formula; symmetry; functional; result
monoclinic Ba4Ti3SnO12; #8; r2SCAN+rVV10; "unit cell volume 520.4 Å³; number of formula units Z 2; volume per atom 13.01 Å³"
Ta2CN; P4/nmm; WC; "unit cell volume 86.38 Å³; number of atoms in the cell 8"
fcc Al; -; rSCAN; "cell volume 63.71 Å³; number of atoms in the cell 4; volume per atom 15.93 Å³"
tetragonal ordered CdS0.5Te0.5; #122; GGA-PBEsol; "unit cell volume (16 atoms) 466.1 Å³; volume per atom 29.13 Å³"
Y(SeH)2Br; P21/m; r²SCAN; cell volume V (12 atoms) 266.3 Å³
rhombohedral Zr2InN; #160; vdW-DF2; unit-cell volume (hexagonal axes, Z = 3) 226.8 Å³
BaZnOSe; P63mc; MACE-MPA-0+D3(BJ) (machine-learned potential); "conventional cell volume 184.2 Å³; number of formula units Z 2; volume per atom 23.03 Å³"
cubic TiVMnCo; #216; r²SCAN; "unit cell volume 198.1 Å³; number of formula units Z 4"
tetragonal K3CdFe2F9; #123; PBE+U; "volume of the conventional unit cell (Z = 1) 237.8 Å³; volume per atom 15.85 Å³"
hexagonal WMo3Se8; #187; rev-vdW-DF2; "volume of the unit cell 246.4 Å³; number of formula units Z 1; volume per atom 20.53 Å³"
orthorhombic CSi4; #74; GGA-PBEsol; conventional cell volume (Z = 4) 326.2 Å³
HfMo4Se10; P-3m1; rVV10; unit-cell volume (15 atoms) 328.8 Å³
cubic Pd2AgSn; #225; HSE; "unit cell volume 267.5 Å³; number of formula units Z 4"
orthorhombic Ca2Pd3As5; #72; r²SCAN; volume of the conventional unit cell (Z = 4) 792.4 Å³
L12 Ni3Pt; #221; r²SCAN; cell volume (Z = 1) 47.56 Å³
Y3ScAl2N6; Pmmm; GGA-PBEsol; unit cell volume (Z = 1) 146.6 Å³